Task: estimate the HSE06 hybrid DFT result for BaAgO2 [P4/mmm, #123].
Answer: heat of formation -1.4 eV/atom